Calculated properties

B2 Gd2 N4 Sr1 (space group Immm) by PBEsol, quasi-harmonic to first order, at constant pressure, with the electrons' part, if any → PBEsol specific heat at constant pressure at 300 K 167.4 J/(mol K)